Simulation summary

Formula	Space group	Method	Result
Ir2HfGa	P4/mmm	r2SCAN meta-GGA	density of states at the Fermi level with spin-orbit coupling 0.34 per eV per atom
IrLa₈Zn₂	C2/m	r2SCAN meta-GGA	density of states at the Fermi level with spin-orbit coupling 0.85 per eV per atom; cohesive energy including spin-orbit coupling 3.93 eV per atom
Ta4NiP	P4/mcc	r2SCAN meta-GGA	density of states at the Fermi level with spin-orbit coupling 0.70 per eV per atom; cohesive energy including spin-orbit coupling 6.85 eV per atom